1. trigonal ThAgRbCl6 (P-31c, #163): HSE06 computed minimum vertical gap between the valence and conduction bands 5.30 eV, computed band gap with SOC 5.26 eV, computed direct band gap with SOC 5.27 eV
2. monoclinic CuBrCl (Cm, #8): HSE06 computed minimum vertical gap between the valence and conduction bands 2.38 eV
3. Sc(AsF6)F2 (P-1): HSE06+D3 computed minimum vertical gap between the valence and conduction bands 8.03 eV, ρ_calc 2.82 g/cc
4. rhombohedral ordered Cs0.5Rb0.5BF4 (R-3m, #166): HSE06 computed minimum vertical gap between the valence and conduction bands 10.10 eV, computed band gap with SOC 10.08 eV
5. 1T-platinum disulfide: HSE06 computed minimum vertical gap between the valence and conduction bands 1.61 eV, computed band gap with SOC 1.30 eV [observed: band gap 0.95 eV (layer-type structure)]
6. BaBS3 (P1): HSE06 computed minimum vertical gap between the valence and conduction bands 3.46 eV, computed band gap with SOC 3.29 eV
7. BaSr5S6 (C2/m): GW (G₀W₀@r2SCAN) computed minimum vertical gap between the valence and conduction bands 4.64 eV, Z factor at the valence band edge 0.78, quasi-particle pole strength at the conduction band bottom 0.83, computed band gap with SOC 4.22 eV, computed direct band gap with SOC 4.60 eV
8. cubic SnCeBa2O6 (Fm-3m, #225): HSE06 computed minimum vertical gap between the valence and conduction bands 4.28 eV, computed band gap with SOC 4.19 eV, computed direct band gap with SOC 4.19 eV
9. monoclinic LiSbP2O8 (C2/m, #12): r²SCAN computed minimum vertical gap between the valence and conduction bands 3.73 eV
10. monoclinic NpSc2K3Te6 (C2/m, #12): HSE06 computed minimum vertical gap between the valence and conduction bands 1.60 eV
11. monoclinic AlAu2NiO6 (C2/c, #15): HSE06 computed minimum vertical gap between the valence and conduction bands 2.32 eV, computed band gap with SOC 2.26 eV
12. triclinic C20H14Co (P-1, #2): HSE06 computed minimum vertical gap between the valence and conduction bands 1.83 eV